First-principles data

Formula & Space group & Theory & Remark & Result \\
\hline
HfTi$_{4}$Zr & Immm, #71 & SevenNet-l3i5 (machine-learned potential) & - & volume of the conventional unit cell (Z = 2) 231.1 Å³; volume per atom 19.26 Å³ \\
HfRu$_{6}$Sc$_{3}$Zr$_{2}$ & Immm, #71 & PET-OMat-S (machine-learned potential) & - & volume of the conventional unit cell 405.3 Å³; number of formula units Z 2 \\
indium phosphide (InP) & R$\bar{3}$m, #166 & RPBE+D3 & - & volume of the conventional unit cell (hexagonal axes) 314.8 Å³; number of formula units Z 6 \\
MoCu5 & Cmmm & EAM (force field) & doubtful: it relaxed to a cell whose proportions differ from the given one's by over 8% & volume of the conventional unit cell 160.6 Å³; number of formula units Z 2 \\
Ca3PBr3 & Pm-3m & r²SCAN+rVV10 & - & volume of the conventional unit cell 198.7 Å³; number of formula units Z 1 \\
O$_{3}$SbSc & R3m, #160 & hybrid DFT (HSE06) & - & volume of the conventional unit cell (hexagonal axes) 222.0 Å³; number of formula units Z 3; volume per atom 14.80 Å³ \\
TaTiPd4Zn2 & Cmmm & hybrid DFT (HSE06) & - & volume of the conventional unit cell 239.2 Å³; number of formula units Z 2 \\
CoGa$_{5}$U & P4/mmm, #123 & PET-OMat-S (machine-learned potential) & - & volume of the conventional unit cell (Z = 1) 121.5 Å³; volume per atom 17.35 Å³ \\
BeO$_{2}$Zn & Pna2$_{1}$, #33 & DFT (r2SCAN) & - & volume of the conventional unit cell 144.0 Å³; number of formula units Z 4; volume per atom 9.000 Å³ \\
ordered Al$_{0.75}$Ga$_{0.25}$P$_{0.125}$As$_{0.875}$ & Cm, #8 & MACE-MPA-0 (machine-learned potential) & - & volume of the conventional unit cell (32 atoms) 739.5 Å³; volume per atom 23.11 Å³ \\
CaTi2O5 & Cmcm & DFT (r2SCAN) & - & volume of the conventional unit cell (32 atoms) 374.4 Å³ \\
CoPt$_{2}$Zn & P4/mmm, #123 & DFT (r2SCAN) & - & volume of the conventional unit cell (4 atoms) 55.56 Å³; volume per atom 13.89 Å³ \\
ordered Mg$_{0.375}$Zn$_{0.625}$O & P3m1, #156 & hybrid DFT (HSE06) & - & volume of the conventional unit cell (16 atoms) 190.4 Å³ \\
Tl2InTaS5 & P21 & DFT (r2SCAN) & - & volume of the conventional unit cell 1758 Å³; number of formula units Z 8; volume per atom 24.42 Å³ \\
Hf$_{3}$Se$_{6}$Te$_{2}$Zr & Cm, #8 & rVV10 & - & volume of the conventional unit cell 657.8 Å³; number of formula units Z 2; volume per atom 27.41 Å³ \\
HfNbSe$_{4}$ & P2/m, #10 & r²SCAN+D3(BJ) & - & volume of the conventional unit cell (6 atoms) 140.1 Å³ \\